DFT results

Crystal	Space group	Functional	Result
orthorhombic Cu1 Ir2 La2	Immm, orthorhombic	PBEsol with spin–orbit coupling	SC gap 0.24 meV; relative variation of the superconducting energy gap Δ 58 %; London penetration length 66 nm; coherence length 230 nm; phonon-enhanced Sommerfeld coefficient 12 mJ/(K² mol of formula units); N(EF) for both spins 0.62 per eV per atom
sudburyite (PdSb)	P6₃/mmc, hexagonal	DFT-r2SCAN	SC gap 0.15 meV; relative variation of the superconducting energy gap Δ 81 %; London penetration length 36 nm; coherence length 870 nm; phonon-enhanced Sommerfeld coefficient 3.1 mJ/(K² mol of formula units); N(EF) for both spins 0.42 per eV per atom
cubic Hf1 N8 Ti7	Fm3̄m, cubic	DFT-r2SCAN	SC gap 2.0 meV; relative variation of the superconducting energy gap Δ 35 %; London penetration length 38 nm; coherence length 38 nm; phonon-enhanced Sommerfeld coefficient 28 mJ/(K² mol of formula units); N(EF) for both spins 0.41 per eV per atom
MAX-phase Ta₂GaC	-	PBEsol with spin–orbit coupling	SC gap 0.070 meV; London penetration length 49 nm; coherence length 1100 nm; phonon-enhanced Sommerfeld coefficient 5.6 mJ/(K² mol of formula units); N(EF) for both spins 0.42 per eV per atom; plasma frequency 4.8 eV
orthorhombic Ge2 Y1	Cmmm, orthorhombic	DFT-r2SCAN	SC gap 0.24 meV; relative variation of the superconducting energy gap Δ 54 %; London penetration length 68 nm; coherence length 350 nm; phonon-enhanced Sommerfeld coefficient 3.1 mJ/(K² mol of formula units); N(EF) for both spins 0.27 per eV per atom